{"formula": "rhombohedral ordered SrS0.5Te0.5", "sg": "R-3m, no. 166", "xc": "rMS-RPBEl", "unit cell volume (hexagonal axes) [Å³]": 403.8, "number of atoms in the cell": 12, "volume per atom [Å³]": 33.65}
{"formula": "Heusler LiRhGa2", "xc": "vdW-DF-cx", "volume of the unit cell (16 atoms) [Å³]": 222.0}
{"formula": "monoclinic ZrPtP2F2", "sg": "Pm, no. 6", "xc": "SevenNet-l3i5+D3(BJ) (machine-learned potential)", "remark": "doubtful: it relaxed to a cell whose proportions differ from the given one's by over 8%", "volume of the unit cell (Z = 1) [Å³]": 102.1, "volume per atom [Å³]": 17.01}
{"formula": "rhombohedral Mg6Ti9N16", "sg": "R-3m, no. 166", "xc": "r2SCAN", "cell volume (hexagonal axes, Z = 3) [Å³]": 932.8}
{"formula": "MoTe2", "sg": "Pnnm", "xc": "r²SCAN+SOC", "conventional cell volume (6 atoms) [Å³]": 143.9, "volume per atom [Å³]": 23.98}
{"formula": "triclinic C12H16Cl2MnN2O3", "sg": "P-1, no. 2", "xc": "r²SCAN+rVV10", "volume of the conventional unit cell (Z = 2) [Å³]": 741.6}
{"formula": "monoclinic Li2HgGeS2Te2", "sg": "C2, no. 5", "xc": "PBEsol+D3(BJ)", "volume of the unit cell [Å³]": 382.4, "number of atoms in the cell": 16, "volume per atom [Å³]": 23.90}
{"formula": "hexagonal TaZrSe2", "sg": "P63/mmc, no. 194", "xc": "HSE06", "volume of the unit cell (Z = 2) [Å³]": 172.2, "volume per atom [Å³]": 21.52}
{"formula": "tetragonal Ta2Pd", "sg": "I4/mcm, no. 140", "xc": "PET-OMat-S (machine-learned potential)", "unit cell volume (12 atoms) [Å³]": 210.4}
{"formula": "trigonal ordered ZnS0.5Te0.5", "sg": "P3m1, no. 156", "xc": "PBE+D3(BJ)", "unit-cell volume (4 atoms) [Å³]": 95.27, "volume per atom [Å³]": 23.82}
{"formula": "Zn5S4Se", "sg": "R3m", "xc": "vdW-DF-C09", "unit-cell volume (hexagonal axes, 30 atoms) [Å³]": 611.4}
{"formula": "tetragonal HfMoN", "sg": "P4/nmm, no. 129", "xc": "PET-MAD-S 1.6 (machine-learned potential)", "unit-cell volume [Å³]": 78.90, "number of formula units Z": 2}
{"formula": "orthorhombic GeSnC", "sg": "Imma, no. 74", "xc": "PBEsol", "cell volume (Z = 4) [Å³]": 233.3, "volume per atom [Å³]": 19.44}
{"formula": "VGaO2", "sg": "R-3m", "xc": "PBEsol", "unit cell volume (hexagonal axes) [Å³]": 128.7, "number of atoms in the cell": 12}
{"formula": "orthorhombic Sc2Fe2Ge3", "sg": "Cmcm, no. 63", "xc": "r2SCAN", "cell volume (28 atoms) [Å³]": 463.8}
{"formula": "Ag2MgSiS3Se", "sg": "Cm", "xc": "r2SCAN", "unit-cell volume [Å³]": 359.6, "number of formula units Z": 2}
{"formula": "Ga5AlN6", "sg": "R3", "xc": "PBEsol", "unit cell volume (hexagonal axes, 36 atoms) [Å³]": 403.2}
{"formula": "layered perovskite Sr2VO4", "xc": "PET-OMat-S (machine-learned potential)", "conventional cell volume [Å³]": 194.0, "number of formula units Z": 2, "volume per atom [Å³]": 13.86}
{"formula": "hexagonal Fe3SnGe2", "sg": "P6/mmm, no. 191", "xc": "r2SCAN", "unit-cell volume (Z = 1) [Å³]": 94.08}
{"formula": "rhombohedral Rb2InBiBr6", "sg": "R3, no. 146", "xc": "PBEsol", "cell volume V (hexagonal axes) [Å³]": 1166, "number of formula units Z": 3}
{"formula": "Ba2CdAs2", "sg": "I4/mmm", "xc": "r2SCAN", "cell volume [Å³]": 383.4, "number of formula units Z": 2, "volume per atom [Å³]": 38.34}
{"formula": "tetragonal Zr5NbRh4", "sg": "P4/mmm, no. 123", "xc": "r2SCAN", "volume of the unit cell (Z = 1) [Å³]": 181.4}
{"formula": "tetragonal ZnCu2SnO4", "sg": "P4mm, no. 99", "xc": "rev-vdW-DF2", "volume of the unit cell (Z = 1) [Å³]": 111.4}
{"formula": "triclinic Na2WTcO6", "sg": "P-1, no. 2", "xc": "r2SCAN", "volume of the conventional unit cell [Å³]": 246.4, "number of atoms in the cell": 20, "volume per atom [Å³]": 12.32}
{"formula": "InGaMgO4", "sg": "R3m", "xc": "LDA", "unit-cell volume (hexagonal axes, 21 atoms) [Å³]": 241.9}
{"formula": "orthorhombic CsCuZnHfS4", "sg": "Ama2, no. 40", "xc": "r²SCAN+rVV10", "unit cell volume [Å³]": 833.3, "number of formula units Z": 4, "volume per atom [Å³]": 26.04}
{"formula": "tetragonal K2AgOI", "sg": "P4/mmm, no. 123", "xc": "BLYP", "unit cell volume (Z = 1) [Å³]": 147.9}
{"formula": "orthorhombic ordered Ba0.5Sr0.25Ca0.25S", "sg": "Cmmm, no. 65", "xc": "r2SCAN", "unit cell volume [Å³]": 473.5, "number of atoms in the cell": 16}
{"formula": "tetragonal Ta2Ti", "sg": "I4/mmm, no. 139", "xc": "PET-OMAD-S (machine-learned potential)", "cell volume V (6 atoms) [Å³]": 103.1, "volume per atom [Å³]": 17.19}
{"formula": "Ti2TaAlRu4", "sg": "P4/mmm", "xc": "PBE", "volume of the unit cell (8 atoms) [Å³]": 117.8}
{"formula": "Na3Pt3Sb2", "sg": "R-3m", "xc": "r2SCAN", "unit cell volume (hexagonal axes) [Å³]": 529.4, "number of formula units Z": 3}
{"formula": "rhombohedral Cd4Zn3S7", "sg": "R3m, no. 160", "xc": "r2SCAN", "unit cell volume (hexagonal axes) [Å³]": 957.5, "number of atoms in the cell": 42, "volume per atom [Å³]": 22.80}